τ-MnAl, -0.8% (110) biaxial strain by DFT (PBEsol) => lowest optical phonon at the zone centre (negative if imaginary) 294.8 cm⁻¹